Calculated properties

monoclinic CsI4K2Rb in No. 10 was studied in r²SCAN shifted to the HSE06 gap+SOC, where its photon energy hν at the 1 per micron onset of direct absorption equals 4.65 eV, its calculated onset energy in excess of the band gap Eg equals 0.03 eV, its photon energy hν at the 10 per micron onset of direct absorption equals 5.46 eV, its 589 nm absorption coefficient due to k-conserving transitions equals 0.00 per μm and its ideal solar cell efficiency for a 0.5 μm thick absorber with direct absorption only equals 0.0 %.
Within r²SCAN shifted to the HSE06 gap, CaSbO2At in Cmcm is found to have a photon energy hν at the 1 per micron onset of direct absorption of 3.60 eV, a calculated onset energy in excess of the band gap Eg of 0.55 eV, a photon energy hν at the 10 per micron onset of direct absorption of 3.75 eV, a 589 nm absorption coefficient due to k-conserving transitions of 0.00 per μm and an ideal solar cell efficiency for a 0.5 μm thick absorber with direct absorption only of 0.7 %.
rhombohedral GeLu2NiO6 in No. 148 was studied in r²SCAN+U shifted to the HSE06 gap, where its photon energy hν at the 1 per micron onset of direct absorption equals 5.54 eV, its calculated onset energy in excess of the band gap Eg equals 0.33 eV, its photon energy hν at the 10 per micron onset of direct absorption equals 6.30 eV, its 589 nm absorption coefficient due to k-conserving transitions equals 0.00 per μm and its ideal solar cell efficiency for a 0.5 μm thick absorber with direct absorption only equals 0.0 %.
Within r²SCAN shifted to the HSE06 gap, hexagonal FKSeZn in No. 186 is found to have a photon energy hν at the 1 per micron onset of direct absorption of 3.17 eV, a calculated onset energy in excess of the band gap Eg of 0.01 eV, a photon energy hν at the 10 per micron onset of direct absorption of 3.56 eV, a 589 nm absorption coefficient due to k-conserving transitions of 0.00 per μm and an ideal solar cell efficiency for a 0.5 μm thick absorber with direct absorption only of 3.0 %.
Within r²SCAN shifted to the HSE06 gap, rhombohedral CsF6InTl2 in No. 166 is found to have a photon energy hν at the 1 per micron onset of direct absorption of 5.67 eV, a calculated onset energy in excess of the band gap Eg of 0.04 eV, a photon energy hν at the 10 per micron onset of direct absorption of 5.75 eV, a 589 nm absorption coefficient due to k-conserving transitions of 0.00 per μm and an ideal solar cell efficiency for a 0.5 μm thick absorber with direct absorption only of 0.0 %.
β-AlBO4Pb was studied in r²SCAN shifted to the HSE06 gap, where its photon energy hν at the 1 per micron onset of direct absorption equals 4.42 eV, its calculated onset energy in excess of the band gap Eg equals 0.70 eV, its photon energy hν at the 10 per micron onset of direct absorption equals 4.70 eV, its 589 nm absorption coefficient due to k-conserving transitions equals 0.00 per μm and its ideal solar cell efficiency for a 0.5 μm thick absorber with direct absorption only equals 0.0 %.
monoclinic C4H6CdO2S4 in No. 15 was studied in r²SCAN+rVV10 shifted to the HSE06 gap, where its photon energy hν at the 1 per micron onset of direct absorption equals 3.55 eV, its calculated onset energy in excess of the band gap Eg equals 0.18 eV, its photon energy hν at the 10 per micron onset of direct absorption equals 4.22 eV, its 589 nm absorption coefficient due to k-conserving transitions equals 0.00 per μm and its ideal solar cell efficiency for a 0.5 μm thick absorber with direct absorption only equals 1.1 %.
Within r²SCAN+rVV10 shifted to the HSE06 gap, LiGaBr4 in P21/c is found to have a photon energy hν at the 1 per micron onset of direct absorption of 4.74 eV, a calculated onset energy in excess of the band gap Eg of 0.02 eV, a photon energy hν at the 10 per micron onset of direct absorption of 5.17 eV, a 589 nm absorption coefficient due to k-conserving transitions of 0.00 per μm and an ideal solar cell efficiency for a 0.5 μm thick absorber with direct absorption only of 0.0 %.